First-principles data

Q: What does r2SCAN+rVV10 give for Fe2 Fr1 Se3 (#63)?
A: The net moment is 0.00 μB per atom.